First-principles data

[GGA-PBEsol] SrCaAg2Ga2 (P-3m1): unit-cell volume = 138.4 Å³, number of formula units Z = 1
[r2SCAN+SOC] YLu3Zr2P6 (Amm2): unit-cell volume (24 atoms) = 485.7 Å³